Within r2SCAN meta-GGA, K₂LaSb₃O₁₀ (Pnn2) is found to have a mass density of 5.50 g/cm3, a formation energy ΔEcp relative to the most competing phases of 67 meV per atom and a cohesive energy Ec of 4.62 eV per atom.

Within r2SCAN+rVV10 shifted to the HSE06 gap, Cs₂PuBr₂Cl₄ (I4/mmm) is found to have an ordinary-ray index of refraction at a wavelength of 589 nm of 1.79 and a nc(589 nm) of 1.84.

Within PET-OMat-S (machine-learned potential), RbAlPH (P6₃mc) is found to have a wavenumber of the lowest-lying optical phonon at the Brillouin zone centre (negative if imaginary) of 57.25 cm⁻¹.

K₂CoTe₂ (Ibam) (spins ferromagnetic) was studied in DFT (PBEsol), where its lattice parameter a equals 7.231 Å, its unit cell dimension b equals 13.90 Å, its c-axis length equals 6.512 Å, its mass density equals 3.982 g/cm3 and its mean nearest-neighbor separation equals 2.910 Å.

plumbic oxide (001) (Pnma) (8.5 Å film) was studied in r2SCAN meta-GGA, where its mean nearest-neighbor separation equals 2.110 Å, its film thickness t from the outermost nuclear positions equals 9.354 Å and its minimum atomic pair distance r_min equals 2.002 Å.

NaHgSbSe₄ (I-4) was studied in GW (G0W0@HSE06), where its theoretical direct band gap equals 2.667 eV.

CaHfSe₃ (P6₃/mmc) was studied in r2SCAN+rVV10, where its colour parameter L* equals 63, its CIE a* equals -5, its b* value equals -2 and its C* equals 6.

Within r2SCAN+rVV10, ordered Mg₀.₂₅Cd₀.₅Zn₀.₂₅Se (110) (I-4) (CdZnSe₂ termination above Se and, on the other side, Se termination above MgCd) is found to have an average surface energy of 0.53 J m-2 and an azimuthally averaged mean surface stress (tensile > 0) of 0.3 N/m.

Within HSE06 hybrid DFT, holmium pentaphosphide (P2₁/m) is found to have an undoped electrical conductivity normalised by relaxation time τ (third principal axis, 300 K) of 2.4e-06 ×10¹⁸ per Ω m s, an undoped electrical conductivity normalised by relaxation time τ (third principal axis, 600 K) of 0.0046 ×10¹⁸ per Ω m s and an undoped electrical conductivity normalised by relaxation time τ (third principal axis, 900 K) of 0.076 ×10¹⁸ per Ω m s.

Within r2SCAN+U, SrMnSeO6 (P312) (at 300 K) is found to have a phonon frequency at which cumulative κ_lat reaches 50% of the total of 88 cm⁻¹ and a phonon frequency at which cumulative κ_lat reaches 90% of the total of 307 cm⁻¹.

Sr₄Pt₃Ag (Pmm2) was studied in r2SCAN meta-GGA, where its colour parameter L* equals 71, its CIE a* equals 3, its b* value equals -2 and its C* equals 3.

Fe₁₃Co₂ (C2/m) was studied in r2SCAN meta-GGA, where its DOS at EF equals 0.67 per eV per atom.

ordered Pb₂SnTe₂.₅Se₀.₅ (C2/m) was studied in HSE12, where its theoretical VBM–CBM gap equals 0.8 eV.

Hf₂₄.₆Al₁₆.₄O₂₉.₅N₂₉.₅ glass was studied in r2SCAN+rVV10 (remark: a learned potential made the glass), where its ρ equals 7.85 g/cm3.

NaCuTiS₃ (Pnma) was studied in r2SCAN meta-GGA, where its me* (DOS) equals 4.0 m_0, its effective density of states at the conduction band edge at 300 K equals 2e+20 per cm³, its energy distance from the lowest conduction band to the next equals 0.00 eV, its valence-band hole effective mass equals 1.0 m_0, its hole density-of-states effective mass equals 2.2 m_0 and its NV (300 K) equals 8.1e+19 per cm³.

Within LDA+U+SOC, RbGdTe2 (R-3m) is found to have a me* of 0.43 m_0.